crystal	symmetry	method	d_NN(Hf–N) [Å]	d_NN(Y–N) [Å]
rhombohedral Y₅Hf₃N₈	R3̄m	r2SCAN meta-GGA	2.28	2.37